Calculations on C<sub>17</sub>H<sub>12</sub>ClNO<sub>2</sub> (P-1) with r2SCAN+rVV10 shifted to the HSE06 gap yield a calculated onset above band gap of 0.12 eV, an onset of direct absorption at 10 per μm of 2.52 eV, a direct absorption at 589 nm of 0.00 per μm and an efficiency of an ideal solar cell 0.5 μm thick by direct absorption of 12.0 %. With r²SCAN, we obtain for Cu3PSe3S (Cm) (at 300 K) a frequency below which heat is carried in 100 nm grains (50%) of 40 cm-1 and a frequency below which heat is carried in 100 nm grains (90%) of 89 cm-1. With GGA-PBEsol, we obtain for RhPtNiAl3 (P4mm) a density of states within about 0.4 eV of the Fermi level of 0.394 states/eV per atom. With r²SCAN, we obtain for ordered Ta<sub>0.5</sub>Nb<sub>0.5</sub>Mn (P4/mmm) an elastic constant (C11) of 390 GPa, an elastic constant (C12) of 213 GPa, an elastic constant (C13) of 124 GPa, an elastic constant (C33) of 480 GPa, an elastic constant (C44) of 88.7 GPa and an elastic constant (C66) of 178 GPa. With r²SCAN, we obtain for ScRhCuZn (F-43m) an interband ε2 (0.5 eV) of 101, an interband ε2 (0.75 eV) of 57, an interband ε2 (1 eV) of 14, an interband ε2 (1.25 eV) of 14, an interband ε2 (1.5 eV) of 9.2 and an interband ε2 (2 eV) of 9.9. With AM05, we obtain for NbRu<sub>2</sub>Zn (P4/mmm) a density of states within about 0.4 eV of the Fermi level of 0.615 states/eV per atom. With r2SCAN+rVV10 with HSE06 band edges, we obtain for Mg on Sc's site in BiScS3 (P21/m) a transition level above valence band (0/-1) of 0.01 eV and a transition level below conduction band (0/-1) of 1.80 eV. Calculations on Li3Ti3Ta5Ir8Si8 (R3m) with r²SCAN yield a density of 11.27 g/cm³ and an energy above competing phases of 29 meV/atom. With r2SCAN + SOC, we obtain for electrons in Ag<sub>2</sub>SiS<sub>3</sub> (P2<sub>1</sub>/c) a highest power factor over relaxation time (300 K) of 2.1 ×10¹⁰ W/(m K² s) and a highest power factor over relaxation time (900 K) of 13 ×10¹⁰ W/(m K² s). With rVV10+SOC, we obtain for MoNbS<sub>2</sub>Se<sub>2</sub> (P-6m2) (using the MoVS<sub>2</sub>Se<sub>2</sub> cell parameters) a density of states within about 0.2 eV of the Fermi level of 0.573 states/eV per atom. With r2SCAN with HSE06 band edges, we obtain for a substitutional Na impurity at the Zn site in indium gallium zinc oxide (R3m) (remark: further charges may be stable) an emission width at 300 K (electron capture at charge 0) of 0.49 eV. With r2SCAN+rVV10, we obtain for Re(0001) (P6<sub>3</sub>/mmc)/Bi<sub>2</sub>Te<sub>3</sub>(0001) (R-3m) (remark: this method failed a lab check: work of separation) a work of separation of 2.04 J/m². With GGA-PBEsol, we obtain for the (019) surface of Ba3Au4Sn4 (Immm) (remark: perhaps lowered by a distortion) a surface energy of 0.64 J/m². Calculations on Sc3ZrP4 (Cmmm) with r²SCAN yield an interband ε2 (0.5 eV) of 3.4, an interband ε2 (0.75 eV) of 5.2, an interband ε2 (1 eV) of 7.7, an interband ε2 (1.25 eV) of 8.7, an interband ε2 (1.5 eV) of 8.5 and an interband ε2 (2 eV) of 10. Calculations on CuGa<sub>3</sub>P<sub>2</sub>Se<sub>2</sub> (P-4m2) with a learned potential, at 300 K with vibrations, on a structure that the potential relaxed and DFT didn't yield a volume at 300 K with vibrations by a learned potential of 21.00 Å³ per atom. Calculations on Sm<sub>3</sub>AgSiS<sub>7</sub> (P6<sub>3</sub>) with r²SCAN (remark: 4f levels left out) yield an energy above hull of 0.0 meV/atom and a density of 5.23 g/cm³.